Task: estimate the r²SCAN+rVV10 result for W₄Sc₃CoY₄O₂₄ (P1, no. 1).
Answer: total spin moment 0.00 μB/formula unit